Computed values

When CuGeAsSe (space group R3m) is calculated with DFT (r2SCAN), the phonon contribution to the Helmholtz free energy (T = 50 K) is 30 meV atom⁻¹, the phonon contribution to the Helmholtz free energy (T = 100 K) is 25 meV atom⁻¹, the phonon contribution to the Helmholtz free energy (T = 200 K) is 5 meV atom⁻¹, the phonon contribution to the Helmholtz free energy (T = 298 K) is -26 meV atom⁻¹, the phonon contribution to the Helmholtz free energy (T = 600 K) is -164 meV atom⁻¹ and the phonon contribution to the Helmholtz free energy (T = 1000 K) is -407 meV atom⁻¹. We ran r2SCAN+U on strontium manganese hafnium oxide (Sr₃Mn₂HfO₉) (space group P3̄m1) and found that its dNN(Mn–O) is 1.88 Å, its dNN(Hf–O) is 2.04 Å and its dNN(Sr–O) is 2.67 Å. When La₁₀Ge₃Te₃ (space group P6̄2m) is calculated with DFT (r2SCAN), the local magnetic moment on Ge is -0.06 Bohr magnetons. We ran DFT (PBEsol) on LaNi₄Sn intermetallic (space group Cmmm) (remark: without LO-TO splitting) and found that its highest-frequency Γ mode without LO–TO splitting is 286 cm^-1. We ran r2SCAN+U on barium zirconium vanadium oxide (Ba₃Zr₂VO₉) (space group C2/m) and found that its magnitude of e²qQ/h at the V site is 4.92 MHz and its max. NQR freq. (V) is 1.05 MHz. When FeIr₂Rh intermetallic (space group I4̄m2) is calculated with mBEEF, the magnetization M is 0.87 Bohr magnetons per atom. We ran r2SCAN+rVV10 on VSb₂Se₄ (space group C2/m) (at 300 K) and found that its median heat-carrier speed in the least thermally conductive direction is 0.80 km/s and its median τph (heat carriers, lowest-κ direction) is 21 ps. We ran DFT (PBEsol) on B19 MoPt (+1% uniaxial strain along [100]) and found that its density of electronic states g(E) within roughly 0.2 eV on either side of the Fermi level is 0.742 states/eV per atom, its mean Fermi speed is 3.757 10⁵ m/s, its E_strain is 2.337 meV atom⁻¹ and its σ_uniaxial (tensile > 0) is 5.011 GPa. We ran DFT (r2SCAN) on LaInAl intermetallic (space group Pnma) and found that its local magnetic moment on La is 0.17 Bohr magnetons. When Mg-site Al in triclinic Mg₂V₂O₇ (site 2i at 0.01 0.29 0.08) is calculated with r2SCAN with HSE06 band edges (remark: further charges may be stable), the (+/0) thermodynamic transition level above the valence band edge is 3.20 eV and the (+/0) thermodynamic transition level below the conduction band edge is 1.12 eV. We ran DFT (r2SCAN) on Ba₃Pb(SO₄)₄ (space group Pm) and found that its main component Vzz of the EFG tensor at Pb is -8.57 ×10²¹ V/m² and its ηQ(Pb) is 0.13. We ran r2SCAN+rVV10 on silver bismuth fluoride (Ag₄BiF₇) (space group C2/m) and found that its n(F 2p) per atom summed over filled states is 5.7 and its mean energy of the filled fluorine 2p states measured from the valence band edge is -4.04 eV. When valence-band holes in Cu₂HgSiTe₃Se (space group Cm) is calculated with r2SCAN with spin–orbit coupling (remark: The undoped crystal's own electrons and holes change the coefficient by 10 μV/K or more up to 10¹⁸ per cm³ at 300 K, up to 10¹⁹ at 600 K and up to 10²⁰ at 900 K, and the second set's often at heavier doping and lower temperature too. Those values, of which some even have their sign reversed, hang on the gap, and on giving electrons and holes the same relaxation time. r2SCAN usually makes a gap too narrow. HSE06 gives these bands a gap of 0.59 eV), the thermopower at room temperature for a doping level of 1e+18 cm⁻³ is 82 uV/K, the thermopower at room temperature for a doping level of 1e+19 cm⁻³ is 185 uV/K, the thermopower at room temperature for a doping level of 1e+20 cm⁻³ is 90 uV/K and the thermopower at room temperature for a doping level of 1e+21 cm⁻³ is 43 uV/K. We ran r2SCAN+rVV10 shifted to the HSE06 gap on Fr₃Ag₃Bi₂ intermetallic (space group R3̄m) and found that its theoretical optical absorption onset relative to Eg is 0.42 eV, its lowest photon energy with direct absorption coefficient α_dir ≥ 10 μm⁻¹ is 2.11 eV, its α_direct at λ = 589 nm is 9.4 per μm and its η_max of an ideal 0.5 μm thick solar cell (direct transitions only) is 18.9 %. We ran DFT (r2SCAN) on manganese nickel copper antimonide (Mn₂NiCuSb₂) (space group F4̄3m) and found that its crystal density is 7.34 g/cm³, its signed distance to the hull of all other phases (positive above) is 3 meV atom⁻¹, its energy of cohesion is 3.61 eV/atom and its N(EF) is 0.17 per eV per atom. When lindbergite (MnC₂O₄·2H₂O) is calculated with r2SCAN+U+rVV10, the hole effective mass at 3 degrees from the crystallographic a direction is 11 mₑ, the b-axis hole effective mass is 22 mₑ and the hole effective mass at 3 degrees from the direction perpendicular to the ab plane is 34 mₑ. When Ni₅Rh₆Zn intermetallic (space group Immm) is calculated with r2SCAN with spin–orbit coupling, the MCA constant is 2.86 MJ/m³, the E_MAE is 0.25 meV per magnetic atom, the anisotropy field Ba is 9.7 T, the dimensionless magnetic hardness (κ) is 2.57, the upper bound on (BH)_max is 108 kJ/m³ and the spin magnetization μ₀M is 0.74 T. We ran r2SCAN with spin–orbit coupling on semi-Heusler MnCuSb and found that its mL(Sb) with spins along the c direction is -0.002 Bohr magnetons. We ran DFT (r2SCAN) on Sc₃Pd₃Al₂ intermetallic (space group P6₃/mcm) and found that its main component Vzz of the EFG tensor at Sc is 1.11 ×10²¹ V/m², its ηQ(Sc) is 0.44, its magnitude of e²qQ/h at the Sc site is 5.90 MHz, its max. NQR freq. (Sc) is 1.24 MHz, its main component Vzz of the EFG tensor at Pd is 9.49 ×10²¹ V/m² and its ηQ(Pd) is 0.27. When LaMg2Au2Sn2 (space group R-3m) is calculated with DFT (r2SCAN), the resistivity × MFP, worst axis is 22.7 ×10⁻¹⁶ Ω m². When Cs₄PdAs₂S₈ (space group P1̄) is calculated with r2SCAN+rVV10, the dNN(As–S) is 2.13 Å, the dNN(Pd–S) is 2.35 Å and the dNN(Cs–S) is 3.47 Å. When lanthanum zinc germanide (La₃ZnGe₂) (space group Pnma) is calculated with DFT (r2SCAN), the magnetization M is 0.17 Bohr magnetons per atom. We ran PET-MAD-S 1.6 (machine-learned potential) on Ca₃S₂Se (space group P3̄m1) and found that its elastic constant C44 is 44.99 GPa, its Voigt-Reuss-Hill Poisson ratio ν_VRH is 0.220, its longitudinal wave velocity of the polycrystalline aggregate is 5.995 km/s, its shear sound speed (polycrystalline) is 3.591 km/s and its θD from the mean sound velocity is 409.0 K. We ran r2SCAN+rVV10 on BaNbAs (space group P4/nmm) and found that its formation enthalpy is -0.88 eV/atom.